Computed values

Formula & Space group & System & Method & Remark & Result & experimental value \\
\hline
CeCr$_{4}$S$_{8}$ & R$\bar{3}$m & - & r²SCAN & - & average partial charge on cerium by Bader partitioning 1.98 e; average partial charge on chromium by Bader partitioning 1.41 e; average partial charge on sulfur by Bader partitioning -0.95 e & - \\
La$_{2}$Pt$_{3}$ & Cmce & - & r²SCAN & - & theoretical band gap 0.00 eV & - \\
CrMo2Rh6Pt3 & C2/m & - & SevenNet-0 (machine-learned potential) & - & volume 14.6 Å^3/atom & - \\
SrH$_{2}$BrF$_{8}$ & P$\bar{1}$ & - & HSE06 & - & theoretical E$_{g}$ (direct) 2.26 eV & - \\
NpIr$_{2}$Si$_{2}$ & P4/nmm & - & PET-OMat-S (machine-learned potential) & not the ground state & minimum optical phonon frequency ω$_{min}$ at the Γ point (imaginary modes negative) 60.72 cm⁻¹ & - \\
B2TeO5 & C2/c & - & r2SCAN+rVV10 & - & minimum boron–oxygen bond distance d$_{min}$ 1.35 angstrom; minimum tellurium–oxygen bond distance d$_{min}$ 1.93 angstrom & - \\
ZrSiO4 & I41/amd & - & r2SCAN+D3(BJ) & - & theoretical band gap 5.28 eV & band gap 6.5 eV (body-centred tetragonal, approximate) \\
FePd$_{2}$ & I4/mmm & - & GGA-PBEsol & - & room-temperature resistivity 2.3 uOhm cm & - \\
Ti$_{3}$W$_{3}$Al$_{2}$C$_{4}$ & P$\bar{3}$m1 & - & r2SCAN+SOC & - & E$_{f}$ -0.41 eV atom⁻¹ & - \\
Ag$_{3}$In/GaN(0001) & - & - & r2SCAN with HSE06 band edges & this method failed its lab check & φ$_{Bn}$ 0.62 eV; φ$_{Bp}$ 2.54 eV & - \\
2D heterostructure MoTeSe/W$_{0.75}$Mo$_{0.25}$Se$_{2}$ & - & - & r2SCAN+rVV10 with HSE06 band edges & this method failed a lab check: barrier for holes & valence-band edge of W0.75Mo0.25Se2 above that of MoTeSe 0.388 eV & - \\
Ba$_{2}$Ag$_{4}$Sn$_{3}$Ge & Amm2 & - & PET-MAD-S 1.6 (machine-learned potential) & - & volume 26.1 Å^3/atom & - \\
MgInF$_{5}$ & C2/c & at T = 300 K & r²SCAN & - & median MFP of heat-carrying phonons 8.2 nm; median velocity of the phonons responsible for heat conduction 2.8 km s⁻¹; median heat-carrier lifetime 2.6 ps & - \\
Tl$_{4}$GeS$_{4}$ & Cc & n-type conduction & HSE06+SOC & - & S at carrier concentration 1e+18 cm⁻³ and T = 900 K -714 μV/K; S at carrier concentration 1e+19 cm⁻³ and T = 900 K -516 μV/K; S at carrier concentration 1e+20 cm⁻³ and T = 900 K -320 μV/K; S at carrier concentration 1e+21 cm⁻³ and T = 900 K -131 μV/K & - \\
AgTaSe$_{3}$ & Cmcm & - & HSE06 & - & theoretical band gap 0.09 eV & - \\
HfZrO$_{4}$ & Pc & complex formed by a F atom occupying an O lattice site and an Al atom occupying a Hf lattice site, ordered alloy structure & HSE06 & - & (+/0) thermodynamic transition level above the valence band edge 0.67 eV; (+/0) thermodynamic transition level below the conduction band edge 4.92 eV; (0/-) thermodynamic transition level above the valence band edge 5.40 eV; (0/-) thermodynamic transition level below the conduction band edge 0.18 eV; (-/2-) thermodynamic transition level above the valence band edge 5.43 eV; (-/2-) thermodynamic transition level below the conduction band edge 0.15 eV & - \\